First-principles data

Formula & Symmetry & Theory & Remark & Highest optical phonon frequency at Γ [1/cm] \\
\hline
ordered GaP0.5As0.5 & Cm, monoclinic & PBEsol & without LO-TO splitting & 362 \\
TiW2TaSi4 & Pmm2, orthorhombic & PBEsol & without LO-TO splitting & 422 \\
löllingite-type RuAs2 & - & HSE06 & without LO-TO splitting & 313 \\
Sr2InGaO5 & Cmc21, orthorhombic & r²SCAN & without LO-TO splitting & 659 \\
NbIrSi & F-43m, cubic & PET-OMAD-S (machine-learned potential) & without LO-TO splitting & 277 \\
AuIn5S4Se4 & P-42m, tetragonal & r²SCAN & without LO-TO splitting & 341 \\
V4C3 & Cmmm, orthorhombic & GFN1-xTB (tight binding) & without LO-TO splitting & 536 \\
Ag2SiS3 & Cmc21, orthorhombic & MACE-MPA-0 (machine-learned potential) & without LO-TO splitting & 541 \\